First-principles data

r2SCAN gives La2GaAlO6 in R-3 a magnetic moment per formula unit of 0.00 μB.